Calculated properties

monoclinic metavanadic acid (space group C2, no. 5) / r2SCAN+rVV10 / conventional cell volume (20 atoms): 203.8 Å³
Y2O2(O2) (space group C2/m) / r2SCAN+rVV10 / conventional cell volume (12 atoms): 152.8 Å³ / volume per atom: 12.73 Å³
monoclinic Ta3NbSe3S3 (space group Pm, no. 6) / PET-OMat-S (machine-learned potential) / conventional cell volume: 194.2 Å³ / number of atoms in the cell: 10 / volume per atom: 19.42 Å³
VGe2 (space group I4/mmm) / HSE / conventional cell volume: 85.53 Å³ / number of atoms in the cell: 6
hexagonal molybdenum mononitride (space group P63/mmc, no. 194) / DFT-LDA / conventional cell volume (8 atoms): 77.16 Å³ / volume per atom: 9.645 Å³
tetragonal NbMoCu2Al4 intermetallic (space group P-4m2, no. 115) / HSE12s / conventional cell volume (Z = 1): 117.5 Å³
orthorhombic Ti3Ta6MoW2 intermetallic (space group Immm, no. 71) / r²SCAN / conventional cell volume: 411.8 Å³ / number of atoms in the cell: 24
AlY4Ga3 (space group P4/mmm) / r²SCAN / conventional cell volume: 183.1 Å³ / number of atoms in the cell: 8
MgSn2ZnO4 (space group P4/nmm) / r2SCAN+rVV10 / conventional cell volume: 230.9 Å³ / number of formula units Z: 2
tetragonal Ca26AuS27 (calcium gold sulfide) (space group I4/mmm, no. 139) / r²SCAN / conventional cell volume (Z = 2): 2482 Å³ / volume per atom: 22.98 Å³
hexagonal AuScO2 (gold scandium oxide) (space group P63/mmc, no. 194) / GGA-PBEsol / conventional cell volume (8 atoms): 108.4 Å³
orthorhombic GaAlPBi (space group Pmm2, no. 25) / GGA-PBEsol / conventional cell volume: 101.9 Å³ / number of formula units Z: 1
orthorhombic WMo2 intermetallic (space group Fmmm, no. 69) / PW91 / conventional cell volume: 191.9 Å³ / number of formula units Z: 4
CdMg3S4 (space group P3m1) / PET-MAD-S 1.6 (machine-learned potential) / conventional cell volume (8 atoms): 186.9 Å³ / volume per atom: 23.36 Å³
Hg4SeS3 (space group P-43m) / Stillinger-Weber (force field) / conventional cell volume (8 atoms): 206.7 Å³
orthorhombic Nb2PdPt3 intermetallic (space group Pmm2, no. 25) / r²SCAN / conventional cell volume (6 atoms): 94.56 Å³
CoTeS (space group P3m1) / r2SCAN+rVV10 / conventional cell volume: 56.10 Å³ / number of formula units Z: 1 / volume per atom: 18.70 Å³
CdSnAs2 (space group R-3m) / PET-OMAD-S (machine-learned potential) / conventional cell volume (hexagonal axes): 267.8 Å³ / number of formula units Z: 3
rhombohedral Fe3TeO6 (space group R3, no. 146) / SevenNet-0 (machine-learned potential) / conventional cell volume (hexagonal axes): 347.7 Å³ / number of atoms in the cell: 30
hexagonal Sc6PtSn2 intermetallic (space group P-62m, no. 189) / r²SCAN / conventional cell volume: 204.5 Å³ / number of atoms in the cell: 9
hexagonal Y3Si2Te2 (space group P-6m2, no. 187) / r2SCAN+rVV10 / conventional cell volume: 173.2 Å³ / number of formula units Z: 1
Ca2CdZnSe4 (space group Pmm2) / PET-MAD-S 1.6+D3(BJ) (machine-learned potential) / conventional cell volume: 237.6 Å³ / number of atoms in the cell: 8 / volume per atom: 29.70 Å³
double perovskite Ca2InNbO6 / GGA-PBE / conventional cell volume (20 atoms): 256.4 Å³ / volume per atom: 12.82 Å³
tetragonal CSi3 (space group P-4m2, no. 115) / r²SCAN / conventional cell volume (Z = 1): 58.74 Å³
Ra2CrWO6 (space group I4/mmm) / r2SCAN+U+rVV10 / conventional cell volume: 282.6 Å³ / number of formula units Z: 2
orthorhombic Sn2SeTe (space group Pmmn, no. 59) / DFT-LDA / conventional cell volume: 224.6 Å³ / number of formula units Z: 2
orthorhombic Nb3VO8 (niobium vanadium oxide) (space group Cmmm, no. 65) / r²SCAN (remark: not the ground state) / conventional cell volume (24 atoms): 275.3 Å³ / volume per atom: 11.47 Å³
rutile manganese difluoride / r²SCAN / conventional cell volume (6 atoms): 78.06 Å³ / volume per atom: 13.01 Å³
rhombohedral LiRuC2O6 (space group R-3, no. 148) / PET-OMat-S (machine-learned potential) / conventional cell volume (hexagonal axes): 287.5 Å³ / number of formula units Z: 3 / volume per atom: 9.584 Å³
tetragonal Mg2SSe (space group P-4m2, no. 115) / r2SCAN+D3(BJ)-ATM / conventional cell volume: 96.49 Å³ / number of atoms in the cell: 4 / volume per atom: 24.12 Å³
BaNb2O6 (space group P-31m) / rev-vdW-DF2 / conventional cell volume: 140.0 Å³ / number of atoms in the cell: 9 / volume per atom: 15.55 Å³
rhombohedral Ti5C3P2 (space group R-3m, no. 166) / HSE / conventional cell volume (hexagonal axes, 30 atoms): 356.2 Å³